Calculated properties

compound & symmetry & functional & lowest optical phonon at the zone centre (negative if imaginary) [cm⁻¹] & mean linear thermal expansion coefficient at 300 K [10⁻⁶/K] & mean Grüneisen parameter at 300 K & heat capacity at constant pressure at 300 K [J/(mol K)] & entropy at 298.15 K [J/(mol K)] \\
\hline
Ti3In intermetallic & Pm-3n, #223 & DFT-PBEsol & 101.0 & 10.15 & 1.547 & 98.56 & 127.68 \\
CuBO2 & I-42d, #122 & DFT-PBEsol & 107.0 & 9.450 & 1.937 & 64.60 & 65.28 \\